DFT results

crystal & symmetry & case & functional & remark & result \\
\hline
TlAu(IO3)4 & C2 & - & DFT-r2SCAN & - & electron density of states mass 7.6 m_e; effective density of conduction states at 300 K 5.2e+20 per cm³; distance to the next conduction band 1.10 eV; hole mass 2.0 m_e; hole density of states mass 2.8 m_e; effective density of valence states at 300 K 1.2e+20 per cm³ \\
La4Ni3RuSi4 & P-4m2 & - & DFT-r2SCAN & - & volume 21 Å³/atom \\
WAlGe & Fdd2 & - & DFT-r2SCAN & - & colour CIELAB (L*) 74; colour CIELAB (a*) 2; colour CIELAB (b*) 1; colour CIELAB (C*) 2 \\
ordered GaAs0.2Sb0.8 & R3m & - & PET-OMAD-S (machine-learned potential) & - & shear modulus (Hill average) 27.24 GPa; Young's modulus (Hill average) 69.34 GPa; elastic constant C11 92.10 GPa; elastic constant C12 32.63 GPa; elastic constant C13 26.92 GPa; elastic constant C33 100.6 GPa \\
MgCd4Te5 & I-4m2 & electrons & r2SCAN+SOC & - & Seebeck coefficient at 300 K (doping 1e+18 per cm³) -224 μV/K; Seebeck coefficient at 300 K (doping 1e+19 per cm³) -77 μV/K; Seebeck coefficient at 300 K (doping 1e+20 per cm³) -21 μV/K \\
Cs2S(101) covered by AlInN2(110) [wurtzite (10-10)] & - & - & r2SCAN+rVV10 with HSE06 band edges & - & valence offset (film less substrate) -1.19 eV; conduction offset (film less substrate) -1.89 eV \\
TaCuAl6 & P4/mmm & neutral O interstitial (O_i), 32-atom cell & DFT-r2SCAN & - & density of states within about 0.4 eV of the Fermi level 0.437 states/eV per atom \\
KSrTa2O6 & P4/mmm & (110) surface & r2SCAN+rVV10 & - & surface energy 1.4 J/m2 \\
non-crystalline Al0.6La0.34Ta0.06O1.56 & - & - & r2SCAN+rVV10 & a learned potential made the glass & density 4.800 g/cm³; Young's modulus 100.542 GPa; mean coordination of the cations 5.361; mean bond length 2.128 Å; formation energy -3.420 eV/atom \\
Y2RhAu3Al4 & P-4m2 & - & DFT-r2SCAN & - & bulk modulus 115 GPa \\
Ta6RhAu & Pm-3 & - & DFT-r2SCAN & - & states at the Fermi level 0.79 per eV per atom \\
Pd25Ge9 & P-3 & - & r2SCAN+rVV10 & - & shear modulus 40 GPa; Young's modulus 111 GPa \\
MgAg2In2 & Pmmn & - & DFT-r2SCAN & - & interband ε2 (3 eV) 9.3; interband ε2 (5 eV) 2.1 \\
ScFe4Ga8 & I4/mmm & - & r2SCAN+SOC & - & orbital moments (spins along c, Fe) 0.061 μB \\
La5Sn3P & P6_3/mcm & - & DFT-r2SCAN & - & volume 32 Å³/atom \\
TmAu2 & I4/mmm & - & DFT-r2SCAN & 4f levels left out & calculated band gap 0.0 eV \\